DFT results

Within r2SCAN+U, monoclinic Rb₃Ni₂PaO₆ (C2/m, No. 12) is found to have a Ni–O nearest-neighbor distance of 2.18 Å, a Pa–O nearest-neighbor distance of 2.20 Å and a Rb–O nearest-neighbor distance of 2.79 Å.